Calculated properties

Q: What does PET-OMAD-S (machine-learned potential) give for CaLaSe2 (I41/amd)?
A: The unit cell volume is 421.4 Å³ and the number of atoms in the cell is 16.

Task: estimate the GAM result for CsNO2 (C2).
Answer: unit cell volume (Z = 2) 203.5 Å³ and volume per atom 25.43 Å³